Calculated properties

DFT (r2SCAN) gives Y3CuAg2Al3 [P-62m] a unit cell volume (9 atoms) of 184.7 Å³.
DFT-PBEsol predicts that La3Ni2S6 [No. 139] has a unit cell volume (Z = 2) of 460.5 Å³.
DFT-PBE predicts that Au2Lu2Sn [No. 136] has a unit cell volume of 452.6 Å³ and a number of formula units Z of 4.
SevenNet-l3i5 (machine-learned potential) gives K2Se3 [Cmc21] a unit cell volume (20 atoms) of 644.6 Å³.